Calculated properties

orthorhombic PuK$_3$O$_4$ (space group #65) by r2SCAN → c-axis hole effective mass 2.6 m₀, m$_h$* along a 38 m₀
cubic Ru$_2$ZrHfH$_6$ (space group #225) by r2SCAN → computed bandgap 0.00 eV
Zr4PtCu (space group Cmmm) by r2SCAN → interband imaginary permittivity ε″ at 3 eV 11, interband imaginary permittivity ε″ at 5 eV 10
Ru2TcHf3 (space group P4/mmm, No. 123) by r2SCAN → ΔH$_f$ -0.77 eV per atom
orthorhombic VYS$_3$ (space group #62) by r2SCAN → energy above the convex hull 31 meV per atom, cohesive energy E$_c$ 5.32 eV per atom, density 4.07 g/cm^3
Ni2Ge (space group P-62m) by r2SCAN (remark: metallic, and in good metals electrons carry most of the heat) → electronic thermal conductivity LσT at 300 K (Wiedemann–Franz) 43 W/m-K, K/μ 3.16, longitudinal speed of sound 5.35 km s⁻¹, transverse sound velocity 2.53 km s⁻¹, Debye sound velocity v$_D$ 2.84 km s⁻¹, characteristic Debye temperature Θ 373 K, κ$_{min}$ 1.1 W/m-K
tetragonal In$_2$SiPo (space group #122) by HSE06+D3 → volume 31.7 Å3/atom
Zr2Mo2C3 (space group R3m) by r2SCAN → electronic density of states near the Fermi level (within about 0.2 eV) 0.576 states/eV per atom
double perovskite ReLa$_2$LiO$_6$ by r2SCAN → rms vibrational amplitude of Li in the a direction at 298 K 0.131 Å, rms displacement of Li along the b axis at 298 K 0.128 Å, root mean square atomic displacement (Li, ∥ c, 298 K) 0.114 Å, rms vibrational amplitude of La in the a direction at 298 K 0.085 Å, rms displacement of La along the b axis at 298 K 0.084 Å, root mean square atomic displacement (La, ∥ c, 298 K) 0.079 Å
2H-TaSe$_2$ by HSE06 → m$_e$* (lightest direction) 0.70 m₀, largest principal electron effective mass 3.8 m₀, electron DOS mass m$_{de}$ 1.1 m₀, effective density of states for electrons at T = 300 K 3e+19 per cm³, effective mass of a hole (m*$_h$) 1.5 m₀, smallest principal hole effective mass 1.2 m₀
monoclinic HfTeO$_5$ (space group #15), at 300 K by r2SCAN → grain-interior phonon thermal conductivity parallel to a at 100 nm grain size 12 W/m-K, lattice thermal conductivity along the b axis within a single 100 nm grain 5.7 W/m-K, intragrain lattice thermal conductivity along c for a grain size of 100 nm 5.7 W/m-K
hexagonal Y$_3$Se$_4$O$_{12}$F (space group #173) by r2SCAN → 2p orbital population per F atom (occupied states) 5.6, F 2p-band center vs. VBM (occupied states) -3.85 eV